Simulation summary

With HSE06+SOC, we obtain for n-type conduction in Zr2Ni2AlBi (space group I-42d, tetragonal) a Seebeck coefficient S at T = 900 K and doping concentration 1e+18 cm⁻³ of -304 uV/K, a Seebeck coefficient S at T = 900 K and doping concentration 1e+19 cm⁻³ of -396 uV/K, a Seebeck coefficient S at T = 900 K and doping concentration 1e+20 cm⁻³ of -276 uV/K and a Seebeck coefficient S at T = 900 K and doping concentration 1e+21 cm⁻³ of -112 uV/K.
Calculations on Ta2CuAl (space group I4/mmm, tetragonal) with DFT (r2SCAN) yield an enthalpy of formation of -0.12 eV per atom.
Calculations on Gd2MoO6 (space group I4_1/acd, tetragonal) with r2SCAN+U yield a cell volume per atom of 13.4 Å³ per atom.
Calculations on Mg8YZn4 (space group C2/m) with hybrid DFT (HSE06) yield an electronic density of states near the Fermi level (within about 0.4 eV) of 0.280 states/eV per atom.
With r2SCAN+U, we obtain for perovskite Mn2FeSbO6 (for T = 600 K) a median mean free path (MFP) of heat-conducting phonons of 5.6 nm, a median group velocity of heat-carrying phonons of 3.1 km/s and a median phonon lifetime (heat-carrying modes) of 2.0 ps.
With DFT (r2SCAN), we obtain for Th2PtP2 (space group P63/mmc) a L* value of 69, a CIELAB a* of 7, a CIELAB b* of 8 and a chroma in the CIE L*a*b* colour space of 10.
With DFT (r2SCAN), we obtain for MgAgInGa (space group R3m, rhombohedral) an ε′(633 nm) of -6.0 and an imaginary part of the relative permittivity at 633 nm of 33.
Calculations on AgPdGaO4 (space group Imma, orthorhombic) with hybrid DFT (HSE06) yield a computed minimum direct band gap of 1.56 eV and a bandgap calculated with spin–orbit coupling (SOC) of 1.24 eV.